DFT results

Within hybrid DFT (HSE06), CaB₂S₄ in Cccm is found to have an electronic part of the relative permittivity (εel) of 4.79, a n of 2.19, a birefringence Δn of 0.209, a R (below Eg) of 0.139 and an electronic polarizability volume of 16.8 Å³ per formula unit.

Within r²SCAN+rVV10 with HSE06 band edges, a mercury-on-zinc antisite in HgZnTe₂ in P-4m2 (optimal growth conditions for forming the defect) is found to have an E_form at the VBM (q = +2) of 0.97 eV, an E_form at the VBM (q = +1) of 0.41 eV and an E_form at the VBM (q = 0) of 0.00 eV.